With HSE06 + spin-orbit coupling, we obtain for AlAs0.125Sb0.875/GaSb on GaSb(110) an electron barrier from the first layer into the second of -0.406 eV, a hole barrier from the first layer into the second of -0.517 eV, a calculated first layer's gap of 1.517 eV and a calculated second layer's gap of 0.593 eV.

With DFT (r2SCAN), we obtain for AuZr₄C₂ (Cmcm, #63) a plasma frequency of 3.01 eV, a rms Fermi velocity of 3.26 ×10⁵ m/s, a resistivity times mean free path of 19.0 ×10⁻¹⁶ Ω m², a lowest plasma frequency of 1.88 eV, a highest plasma frequency of 4.11 eV and a resistivity times mean free path along best axis of 10.7 ×10⁻¹⁶ Ω m².